Compound, Space group, Case, Functional, Atomic volume [Å³/atom]
Ca4SnP, P4/mmm, -, DFT-r2SCAN, 30.9
Ta5Mn, Cmmm, -, DFT-PBEsol, 16.4
K2CeS3, C2/m, -, r2SCAN+rVV10, 27.7
La6Sb3SeS2, C2/m, -, MACE-MPA-0 (machine-learned potential), 31.0
ScZrRuRh, P4mm, -, DFT-r2SCAN, 17.0
ZrFe5, F-43m, at 5 GPa, optB88-vdW, 12.7
Sc2Si, Pnma, -, DFT-r2SCAN, 20.4
Ag2Ga2S3Te, C2, -, OFR2, 23.0
RbGeIO6, P312, -, DFT-HSE06, 15.7
RbSrZnCl5, C2/c, -, r2SCAN+rVV10, 31.3
CaGeTe2, Pmn21, -, r2SCAN+rVV10, 30.0
AgMg2AlTe4, I-42m, at 1.5 GPa, rev-vdW-DF2, 31.2